{"formula": "Fe6CN2", "sg": "P-31m", "xc": "PBEsol+DMFT", "electronic specific-heat coefficient γ [mJ/(mol K²)]": 87.165}
{"formula": "MoTaTi2Se8", "sg": "Cm", "xc": "PBEsol+DMFT", "electronic specific-heat coefficient γ [mJ/(mol K²)]": 29.45}